DFT results

Formula  Method  Unit cell volume (Z = 1) [Å³]  Volume per atom [Å³]
L12 VIr<sub>3</sub>  MS2  54.48  13.62